Simulation summary

PtRhCu2 (Cmmm) by HISS => cell volume V (8 atoms) 105.8 Å³, volume per atom 13.22 Å³
HfNbTiGeO8 (#16) by MACE-MPA-0 (machine-learned potential) => cell volume V (Z = 1) 124.7 Å³
Cu2TlSe2 (#139) by DFT (r2SCAN) => cell volume V 212.9 Å³, number of formula units Z 2
Ti6RhPd (#200) by hybrid DFT (HSE06) => cell volume V 125.8 Å³, number of atoms in the cell 8
Gd2AlGe6 (#12) by DFT (r2SCAN) => cell volume V 736.2 Å³, number of formula units Z 4
Fe2SnSi (#71) by DFT (LDA) => cell volume V 97.53 Å³, number of formula units Z 2
Sc4SnC2Se (#187) by DFT-PBEsol => cell volume V 135.2 Å³, number of atoms in the cell 8
spinel CdAl2O4 (#227) by r²SCAN0 => cell volume V (56 atoms) 576.2 Å³